1. LaMg2GeN in Cmcm: r2SCAN imaginary dielectric function ε2 (interband only) at 3 eV 12, imaginary dielectric function ε2 (interband only) at 5 eV 9.6